DFT results

tetragonal Sn₂Ru₂BaB [P4/mmm, #123] / DFT-r2SCAN / reflectance at 450 nm 42 % / reflectance at 550 nm 40 % / reflectance at 633 nm 47 % / reflectance at 650 nm 48 %
hexagonal CuBiO₂ [P6₃/mmc, #194] / DFT-r2SCAN / energy above the convex hull 142 meV/atom / E_coh per atom 3.84 eV/atom / ρ 7.35 g cm⁻³ / ΔE_f with SOC -0.753 eV/atom
(100)-oriented tetragonal Cu₂BaSb₂ surface [P4/nmm, #129], film thickness 9.3 Å / DFT-HSE06 / theoretical band-gap energy 0.00 eV
tetragonal Th₂CN₄ [I4/mmm, #139] / DFT-r2SCAN / E_form -1.32 eV/atom
cubic Ga₃Y₂La₃O₁₂ [Ia-3d, #230], temp. 300 K / DFT-r2SCAN / phonon frequency below which 50% of the heat is carried 43 1/cm / phonon frequency below which 90% of the heat is carried 128 1/cm
monoclinic PtRh₂Co₂ [C2/m, #12] / DFT-r2SCAN / orbital-resolved DOS at E_F for Co 3d (eV⁻¹ per Co atom) 0.99 / orbital-resolved DOS at E_F for Rh 4d (eV⁻¹ per Rh atom) 0.89 / orbital-resolved DOS at E_F for Pt 5d (eV⁻¹ per Pt atom) 0.57
Al6P5As [P-4m2], +1.6% uniaxial strain along [001], other dimensions held / DFT-PBEsol / strain energy 1.971 meV/atom / longitudinal stress in uniaxial tension (+) or compression (−) 1.957 GPa
RbSiTe3 [P-1] / r2SCAN+rVV10 / volume 36.6 A^3/atom
monoclinic Fe₃Co₂ [C2/m, #12], +2.4% equibiaxial strain in (001), other strain components zero / optB88-vdW / theoretical band-gap energy 0.00 eV
trigonal ZrBaTeO₆ [P-31c, #163] / DFT-r2SCAN / isochoric specific heat capacity (298 K) 0.377 J/(g K)
hexagonal Ga₂NiNb₆ [P-62m, #189] / DFT-r2SCAN / ε_2 at 3 eV excluding the intraband (Drude) term 18 / ε_2 at 5 eV excluding the intraband (Drude) term 11
hexagonal Y₄SnC₂Bi [P-6m2, #187] / HSEsol / mean density of states in a window of roughly ±0.4 eV centred on E_F 0.259 states/eV per atom
tetragonal Ni₂Pt₄ZrHf [I4/mmm, #139] / DFT (LDA) / E_form -0.95 eV/atom
Zn0.875Mg0.125GeP2 [I-42d], random alloy / DFT-HSE06 / theoretical band gap including spin-orbit coupling 1.92 eV / theoretical direct gap E_g^dir 2.05 eV / theoretical band gap bowing parameter -0.02 eV
tetragonal Zn₅V₄ [I4/mmm, #139] / r2SCAN + spin-orbit coupling / μ_orb of V (spins ∥ c) -0.015 μB / m_orb(V) for M ∥ a -0.013 μB
orthorhombic CuYBaS₃ [Cmcm, #63] / DFT-r2SCAN / magnetic moment per atom 0.00 μB per atom
rhombohedral GaCrB₂O₆ [R-3, #148] / PBEsol+U / largest atomic spin magnetic moment 2.918 μB
ε-Bi2O3 [Pccn], O vacancy, site 4c at 0.25 0.25 0.49, in the growth that favours it most / r2SCAN with HSE06 band edges (remark: further charges may be stable) / defect formation energy with E_F halfway between the VBM and CBM -0.19 eV
tetragonal PbSrSe₂ [P4/mmm, #123] / r2SCAN+rVV10 / principal component of the electric field gradient at the strontium site 0.24 ×10²¹ V/m² / strontium electric field gradient (EFG) asymmetry parameter 0.00 / magnitude of C_Q(Sr) 1.80 MHz / highest-frequency Sr NQR line 0.300 MHz / principal component of the electric field gradient at the lead site -0.161 ×10²¹ V/m² / lead electric field gradient (EFG) asymmetry parameter 0.00
monoclinic Ba₂CN₂BrCl [Cm, #8] / r2SCAN+rVV10 / G 11.0 GPa / E-modulus 30.3 GPa / Poisson's coefficient ν 0.37 / ρ 4.02 g cm⁻³ / bulk modulus (K) 37.5 GPa / Ranganathan–Ostoja-Starzewski anisotropy index 1.5
BaSrMgSe3 [Pnma] / r2SCAN+rVV10 / maximum phonon frequency 332 1/cm / highest long-wavelength LO phonon frequency ω_LO 332 1/cm / DOS-weighted average phonon frequency ω_av 137 1/cm / T_D derived from the average phonon frequency 263 K / largest phonon DOS gap 90 1/cm / vibrational zero-point energy 25.5 meV/atom
1L-Cu₂WS₄/1L-PtSe₂ / r2SCAN+rVV10 / E_bind 13.6 meV/Å² / interlayer distance d 3.28 Å / interface dipole Δ 0.0159 eV
hexagonal Co₄ErB [P6/mmm, #191] / DFT-r2SCAN / electronic density of states at the Fermi level N(E_F) 0.57 per eV per atom
Mg4Cu [P4/nbm] / DFT-r2SCAN / G 14 GPa / E-modulus 37 GPa
MgCd4Zn3S8 [P3m1] / TM / theoretical largest eigenvalue gap in the neighborhood of the Fermi level 1.410 eV / theoretical highest occupied to lowest unoccupied eigenvalue gap 1.410 eV
monoclinic Al₇Ir₂Mg₃ [C2/c, #15] / DFT-r2SCAN / distance between the nearest iridium and aluminum atoms 2.45 Å / distance between the nearest magnesium and iridium atoms 2.65 Å
monoclinic Ge₅SSeTe₃ [Cm, #8], biaxial ε_∥ = +2%, (001) plane / DFT-r2SCAN / volume 26.6 A^3/atom
triclinic NiSb₂F₁₂ (nickel(II) hexafluoroantimonate) [P-1, #2], (11-1) surface plane, terminated by 2 F, with 4 F beneath / r2SCAN+U+rVV10 / outward relaxation of surface F atoms relative to the slab center 0.07 Å
tetragonal Ga₄Co₃Mn [P4/mmm, #123] / DFT-r2SCAN / bulk resistivity times mean free path along the axis where the product is largest 28.6 ×10⁻¹⁶ Ω m² / spin polarization of the current 3 %
triclinic V₉S₈ [P1, #1] / DFT-PBEsol / mean density of states in a window of roughly ±0.4 eV centred on E_F 0.601 states/eV per atom
hexagonal WCoLa₃O₆S₃ [P6₃/m, #176] / DFT-r2SCAN / linear pressure coefficient of E_g -12.5 meV/GPa / theoretical band-gap deformation potential dE_g/d ln V 1.44 eV / theoretical direct-gap volume deformation potential a_V 1.03 eV / bulk modulus (K) 115 GPa
tetragonal Ta₂PbLi₂O₇ [I4/mmm, #139] / DFT-r2SCAN / principal component of the electric field gradient at the lithium site 0.23 ×10²¹ V/m² / lithium electric field gradient (EFG) asymmetry parameter 0.00 / magnitude of C_Q(Li) 0.222 MHz / highest-frequency Li NQR line 0.111 MHz / principal component of the electric field gradient at the lead site 5.01 ×10²¹ V/m² / lead electric field gradient (EFG) asymmetry parameter 0.00